At the r²SCAN level, La2Pt6CuB (R-3m, #166) shows an interband contribution to ε2 at 0.5 eV of 41, an interband contribution to ε2 at 0.75 eV of 39, an interband contribution to ε2 at 1 eV of 29, an interband contribution to ε2 at 1.25 eV of 22, an interband contribution to ε2 at 1.5 eV of 26 and an interband contribution to ε2 at 2 eV of 24.